Computed values

BaSr4S5 [I4/mmm, tetragonal]
functional: PET-OMat-S (machine-learned potential)
unit cell volume: 582.9 Å³
number of formula units Z: 2

NbLaNaKO5 [P4/nmm, tetragonal]
functional: r2SCAN+rVV10
unit-cell volume: 274.1 Å³
number of atoms in the cell: 18
volume per atom: 15.23 Å³

Co3Al3Nb2 [P-4m2, tetragonal]
functional: PBEsol
unit cell volume: 107.8 Å³
number of formula units Z: 1

HfCaNa2F8 [I-4, tetragonal]
functional: r2SCAN
unit cell volume (24 atoms): 310.8 Å³

VNbCN [P-6m2, hexagonal]
functional: PBEsol
cell volume V: 79.82 Å³
number of formula units Z: 2

Nb [Im-3m]
functional: r2SCAN
unit cell volume: 36.07 Å³
number of atoms in the cell: 2
volume per atom: 18.04 Å³

LiSi2As3 [Cc, monoclinic]
functional: r2SCAN+rVV10
unit-cell volume (24 atoms): 507.6 Å³

Cd4MgS3Se2 [R3m, rhombohedral]
functional: HSE12
cell volume V (hexagonal axes, 30 atoms): 784.3 Å³

ilmenite-type MgGeO3 [R-3]
functional: PBEsol
volume of the unit cell (hexagonal axes): 293.3 Å³
number of atoms in the cell: 30

GaCd2Na [F-43m, cubic]
functional: PBE
unit cell volume (16 atoms): 357.7 Å³

FeRe2CSn [P4/mmm, tetragonal]
functional: revTPSS
remark: not the ground state
conventional cell volume (5 atoms): 65.82 Å³
volume per atom: 13.16 Å³

InGaTeSe [Ima2]
functional: PBEsol
volume of the conventional unit cell (16 atoms): 426.3 Å³
volume per atom: 26.64 Å³

Ni2PdRuGe4 [Pm, monoclinic]
functional: SCAN
unit cell volume: 113.4 Å³
number of atoms in the cell: 8
volume per atom: 14.17 Å³

Mg3Si2Te6 [P-31c, trigonal]
functional: r2SCAN+rVV10
unit-cell volume: 631.6 Å³
number of atoms in the cell: 22
volume per atom: 28.71 Å³

K2GeF6 [P-3m1]
functional: r2SCAN+rVV10
volume of the conventional unit cell (Z = 1): 121.9 Å³

AgMnZnAsTe4 [I-4]
functional: PBEsol
unit cell volume (16 atoms): 489.0 Å³

SiO2 [P63/mmc, hexagonal]
functional: r2SCAN+rVV10
volume of the conventional unit cell (6 atoms): 54.60 Å³
volume per atom: 9.100 Å³

Ti6RhNi [Pm-3]
functional: LDA
unit-cell volume (Z = 1): 115.0 Å³
volume per atom: 14.38 Å³

Cu2BaSb2 [P4/nmm, tetragonal]
functional: r2SCAN+rVV10
volume of the unit cell (10 atoms): 232.2 Å³
volume per atom: 23.22 Å³

Cd4S3Se [R3m, rhombohedral]
functional: PBE
volume of the unit cell (hexagonal axes): 1295 Å³
number of formula units Z: 6

Cd2BaO3 [Pmmn, orthorhombic]
functional: r2SCAN
cell volume (Z = 2): 192.6 Å³

InMnTi2 [P4/mmm, tetragonal]
functional: MACE-MPA-0 (machine-learned potential)
remark: doubtful: it relaxed to a cell whose proportions differ from the given one's by over 8%
unit cell volume: 64.59 Å³
number of formula units Z: 1

Ag4BaGe2 [Cmmm, orthorhombic]
functional: r2SCAN
volume of the unit cell (14 atoms): 300.9 Å³
volume per atom: 21.49 Å³

AgZnMgSrSi2 [Cm, monoclinic]
functional: PBEsol
unit cell volume (Z = 2): 237.9 Å³